Computed values

Zn₄Au₅Ca₂ [Immm] by r2SCAN → E_form -0.4 eV per atom